Calculated properties

Task: estimate the r2SCAN+rVV10 result for tetragonal O9P2Sn4 (space group I-42d).
Answer: conventional cell volume (60 atoms) 1051 Å³